## Ag₇HgZrNb₇O₂₄ [R3, rhombohedral], gap: HSE06, wavelength: 589, thickness: 500
r2SCAN with independent particles and HSE06's gap, at 589 nm results
index of refraction at λ = 589 nm (if hν is below the direct bandgap): 2.41
double refraction at 589 nm (if that is longer than the direct-gap wavelength): 0.095